Q: What does r2SCAN give for CaCd7O8 (space group P-6m2)?
A: The volume of the unit cell (Z = 1) is 246.9 Å³.

Task: estimate the MS0 result for Cs2AlF5 (space group No. 123).
Answer: volume of the unit cell (Z = 1) 168.8 Å³ and volume per atom 21.10 Å³

Task: estimate the SevenNet-0 (machine-learned potential) result for BaBO3 (space group No. 1).
Answer: volume of the unit cell 165.1 Å³ and number of atoms in the cell 10

Task: estimate the PBEsol result for Rb2MoBr5I (space group No. 107).
Answer: volume of the unit cell (18 atoms) 589.6 Å³